DFT results

At the r2SCAN level, Au2CuSn4 [C2/m] (at 0.5 GPa) shows an a of 12.75 angstrom, a unit-cell parameter b of 4.177 angstrom, a unit-cell parameter c of 7.064 angstrom, a ρ of 9.882 g/cm3, an average nearest-neighbor distance of 2.694 angstrom and a shortest Sn nearest-neighbour distance of 2.702 angstrom.
At the HSE06 level, rhombohedral BaLi4Sb2 [R-3m] shows a calculated minimum direct band gap of 1.681 eV and a median optical transition energy of 3.906 eV.
According to r2SCAN+rVV10, Ta2O3(SeO4)2 [R-3m] has a principal component of the electric field gradient at the tantalum site of 3.58 ×10²¹ V/m², an electric field gradient asymmetry η at the tantalum nucleus of 0.00, a magnitude of the Ta quadrupole coupling constant of 275 MHz, a highest-frequency Ta NQR line of 58.9 MHz, a principal component of the electric field gradient at the selenium site of -11.3 ×10²¹ V/m² and an electric field gradient asymmetry η at the selenium nucleus of 0.00.
At the PBEsol level, B5N2P2As [I-4m2] (-1% uniaxial strain along [001]) shows a lowest zone-center optical phonon frequency (negative if imaginary) of 168.6 cm^-1.